monoclinic IrNiYb2O6 in C2/m, no. 12
functional: r2SCAN+U
net moment per formula unit: 1.0 μB

orthorhombic TaMg2N3 in Immm, no. 71
functional: B3LYP
total magnetic moment per formula unit: 0.00 μB